Computed values

Ti2GaB3 (Imm2) | AM05 (remark: doubtful: it includes the strain energy of another functional's geometry) | enthalpy of formation -0.63 eV atom⁻¹
Ge3Si3C2 (Cm) | r²SCAN+SOC | enthalpy of formation 0.25 eV atom⁻¹
aragonite-type EuCO3, at 300 K | r2SCAN | κL 2.7 W/(m·K) | lattice contribution to thermal conductivity in the isotopically pure limit 2.8 W/(m·K) | phonon thermal conductivity for a grain size of 100 nm 2.0 W/(m·K) | lattice thermal diffusivity αL 1.2 mm²/s | CV/V 2.14 MJ/(m³ K)
Sr2VO4Cl (Pbcm) | r2SCAN | volume per atom 17.7 A^3/atom
Sb2Te (0001) (P-3m1)/La (0001) (P63/mmc) junction | r²SCAN+rVV10 | ideal work of separation 1.88 J/m^2 | minimum atom–atom distance between film and substrate 3.02 Å | work function difference (Sb2Te minus La) 1.02 eV
Ra4Mn3AmO12 (R-3m) | r²SCAN+U | enthalpy of formation -2.65 eV atom⁻¹
Cu2GeO3 (Cc), p-type transport | r²SCAN + SOC (remark: The undoped crystal's own electrons and holes change the coefficient by 10 μV/K or more up to 10¹⁸ per cm³ at 300 K, up to 10²⁰ at 600 K and up to 10²¹ at 900 K, and the second set's often at heavier doping and lower temperature too. Those values, of which some even have their sign reversed, hang on the gap, and on giving electrons and holes the same relaxation time. r2SCAN usually makes a gap too narrow. HSE06 gives these bands a gap of 1.53 eV) | Seebeck coefficient (1e+18 cm⁻³ doping, 300 K) 456 μV K⁻¹ | Seebeck coefficient (1e+19 cm⁻³ doping, 300 K) 513 μV K⁻¹ | Seebeck coefficient (1e+20 cm⁻³ doping, 300 K) 318 μV K⁻¹ | Seebeck coefficient (1e+21 cm⁻³ doping, 300 K) 126 μV K⁻¹
Co9Si (R-3m), u: 7.9, double counting: fixed, bands: pbesol, kelvin: 600 | PBEsol+DMFT at 600 K with U = 7.9 eV and a fixed double counting, paramagnetic | theoretical paramagnetic-phase band gap from dynamical mean-field theory 0.0 eV | correlation-induced mass enhancement calculated with DMFT 4.01 | electronic specific heat coefficient γ per formula unit from dynamical mean-field theory 397.7 mJ/(mol K²) | largest PM-state long-lived site magnetic moment along one axis calculated with DMFT 1.46 μ_B | largest single-axis instantaneous local moment from dynamical mean-field theory 1.81 μ_B
RhPd2Sb6 (P-31m) | r2SCAN | Vzz(Rh) -5.88 ×10²¹ V/m² | rhodium electric field gradient (EFG) asymmetry parameter 0.00 | Vzz(Pd) 1.44 ×10²¹ V/m² | palladium electric field gradient (EFG) asymmetry parameter 0.00 | absolute value of eQV_zz/h at the palladium nucleus 22.9 MHz | max. NQR freq. (Pd) 6.87 MHz
V2Ru3Si (Cmmm) | r2SCAN | TMF 385 K | Weiss temperature θW 379 K | bandwidth of the spin-wave dispersion 496 meV
Sr3Nb5O15 (P4/mbm) | HSE06 | magnetic moment per atom 0.00 μB per atom
AgNiIrF6 (P-31c) | r²SCAN+U | rms vibrational amplitude of silver along a single axis at T = 0 K 0.045 Å | rms vibrational amplitude of nickel along a single axis at T = 0 K 0.044 Å | rms vibrational amplitude of iridium along a single axis at T = 0 K 0.033 Å | rms vibrational amplitude of fluorine along a single axis at T = 0 K 0.065 Å
Nb3Cu (P4/nmm) | r2SCAN | bulk modulus 173 GPa
CdTe, vacancy-assisted diffusion of substitutional Na on Cd sites, q = -3 | HSE06 (remark: The guest and the vacancy have formal charges of one sign, so they may repel, and be kept together only by the definition; In r2SCAN a form with the empty site further from the guest, or the host further rearranged, lies up to 0.2 eV below the lowest compact form) | energy barrier for three-dimensional migration 1.01 eV
orthorhombic YF3, O-on-F substitution (O_{F}), site 4c at 0.48 0.25 0.91 | r²SCAN with HSE06 band edges | zero-phonon line energy E_ZPL for capture of an electron by the defect with charge 0 6.07 eV | Franck–Condon relaxation energy on electron trapping by the 0 charge state 1.83 eV | average vibrational quantum for electron capture by a centre of charge 0 40 meV | lower-bound estimate of the Huang–Rhys parameter S for electron trapping in charge state 0 46.1 | luminescence band maximum for radiative capture of an electron by the defect with charge 0 4.24 eV
Ti3O2 (R-3c) | r2SCAN | shear modulus G 120 GPa | Young's modulus 304 GPa | transverse contraction ratio 0.27 | mass per unit volume 5.25 g/cm3 | inverse volume compressibility 216 GPa | universal anisotropy index A^U 0.30
SrPd4Te2 (211) surface (P42/mnm) | r2SCAN | WF 4.20 eV
BaPdAgSn2 (I-4m2) | r2SCAN | volume-normalized absorption cross section of a small nanosphere in water (400–700 nm) 24 μm²/μm³ | volume-normalized absorption cross section of a small nanosphere in water (700–1350 nm) 8.4 μm²/μm³
Sc2GaAlN4 (I-4) | DD-RSH-CAM | theoretical largest spacing between adjacent energy levels near the Fermi level 4.621 eV | theoretical gap between the highest occupied and lowest unoccupied levels 4.621 eV
Ba2LuPO6 (Fm-3m), on the lattice of Ba2LuSbO6 | HSE06+BSE | 589 nm refractive index with excitonic contributions included 2.147
crednerite (CuMnO2), at 600 K | r²SCAN+U | median mean free path Λ of thermal energy carriers 25 nm | κ-weighted median phonon speed 3.6 km s⁻¹ | median heat-carrier lifetime 6.3 ps
Rh2TeO6 (P42/mnm), p-type transport | r²SCAN + SOC (remark: The undoped crystal's own electrons and holes change the coefficient by 10 μV/K or more up to 10²⁰ per cm³ at 300 K, up to 10²¹ at 600 K and up to 10²¹ at 900 K, and the second set's often at heavier doping and lower temperature too. Those values, of which some even have their sign reversed, hang on the gap, and on giving electrons and holes the same relaxation time. r2SCAN usually makes a gap too narrow. HSE06 gives these bands a gap of 1.50 eV) | maximum power factor divided by relaxation time at 300 K 14 ×10¹⁰ W/(m K² s) | maximum power factor divided by relaxation time at 600 K 6.2 ×10¹⁰ W/(m K² s)
ScTaO4 (Pnc2), Ta self-interstitial (Ta_{i}) | HSE06 | charge-state transition level (2+/+) referenced to the VBM 4.25 eV | charge-state transition level (2+/+) under the CBM 0.99 eV | charge-state transition level (+/0) referenced to the VBM 4.37 eV | charge-state transition level (+/0) under the CBM 0.87 eV | charge-state transition level (0/−) referenced to the VBM 4.77 eV | charge-state transition level (0/−) under the CBM 0.47 eV
Mn3Fe2Ti(PO4)6 (P1) | r²SCAN+U shifted to the HSE06 gap | refractive index extrapolated to infinite wavelength 1.91 | ε_inf 3.65 | RI at 589 nm 2.09 | optical anisotropy Δn in the long-wavelength limit 0.047 | birefringence value (Δn) at λ = 589 nm 0.230 | absorption threshold for vertical transitions at α = 1 μm⁻¹ 2.32 eV